Calculated properties

## Mo4WRu3 (I4/mmm)
SCAN results
unit cell volume (Z = 2): 239.2 Å³

## LaTaN2O (Fmmm)
HSE06 results
conventional cell volume (40 atoms): 520.2 Å³

## Na2Tl2SiTe4 (C2/c)
r2SCAN+rVV10 results
volume of the unit cell: 1169 Å³
number of atoms in the cell: 36

## Ti2VPtN (Cmmm)
r²SCAN results
conventional cell volume: 130.9 Å³
number of atoms in the cell: 10
volume per atom: 13.09 Å³

## HgCd2SeTe2 (I-4m2)
Stillinger-Weber (force field) results
volume of the unit cell: 380.4 Å³
number of atoms in the cell: 12

## KCuO2 (Cmcm)
r2SCAN+rVV10 results
unit cell volume (16 atoms): 268.2 Å³
volume per atom: 16.76 Å³

## RuRh3Al4 (P4/mmm)
MACE-MPA-0 (machine-learned potential) results
unit cell volume: 108.0 Å³
number of formula units Z: 1

## ordered In0.25Ga0.75N (Cm)
r2SCANh results
unit-cell volume (16 atoms): 196.3 Å³
volume per atom: 12.27 Å³

## HfSnWSe6 (P1)
r2SCAN+rVV10 results
volume of the unit cell: 1788 Å³
number of atoms in the cell: 72
volume per atom: 24.83 Å³

## Ru2Ag3As5 (Cm)
r2SCAN+rVV10 results
unit cell volume: 2768 Å³
number of formula units Z: 16

## Mn2FeO3 (I-4m2)
r2SCAN+U results
unit cell volume: 153.8 Å³
number of formula units Z: 2
volume per atom: 12.82 Å³

## Al3InN4 (Pm-3m)
PBEsol results
unit-cell volume: 76.89 Å³
number of formula units Z: 1

## Cs4Ta7Se14 (Pm)
r²SCAN results
unit cell volume (Z = 1): 682.5 Å³
volume per atom: 27.30 Å³

## ordered W0.5Mo0.5N (P6_3/mmc)
r²SCAN results
unit cell volume: 81.00 Å³
number of atoms in the cell: 8

## K3Li6BaMn2O8 (C2/c)
r2SCAN+U results
unit cell volume (80 atoms): 1030 Å³
volume per atom: 12.87 Å³

## MgMn3Se2Te2 (P3m1)
r²SCAN results
cell volume V: 234.3 Å³
number of formula units Z: 1
volume per atom: 29.28 Å³

## Ni2SnAs (Pmmn)
r²SCAN results
cell volume V (8 atoms): 123.2 Å³

## Y2ScAlO6 (P2_1/c)
HSE06 results
conventional cell volume (Z = 2): 223.0 Å³

## Ti5Cu (Cmmm)
SOGGA results
unit-cell volume (Z = 2): 188.3 Å³

## SrTiO3 (Imma)
r2SCAN+rVV10 results
conventional cell volume: 236.5 Å³
number of formula units Z: 4

## OsOBr2 (Immm)
vdW-DF3-opt2 results
cell volume: 165.9 Å³
number of formula units Z: 2
volume per atom: 20.74 Å³

## Na4Sn2OsVO12 (P-1)
r²SCAN results
volume of the conventional unit cell (20 atoms): 223.6 Å³

## Rb8H3O (R-3m)
r2SCAN+rVV10 results
unit-cell volume (hexagonal axes, 36 atoms): 1500 Å³

## CoSi2 (I4/mmm)
GFN1-xTB (tight binding) results
unit cell volume: 77.65 Å³
number of formula units Z: 2